Computed values

Ta4SnC2As in P-6m2; r2SCAN meta-GGA; cell volume (Z = 1) 119.8 Å³
body-centered cubic Na; PET-OMat-S (machine-learned potential); volume of the conventional unit cell (2 atoms) 73.87 Å³
HfNbSi₂C₄ in P3m1, no. 156; r2SCAN+rVV10; volume of the unit cell 100.9 Å³; number of atoms in the cell 8
BaSr3N2FBr in P2/m; HSE06 hybrid DFT; conventional cell volume (16 atoms) 366.0 Å³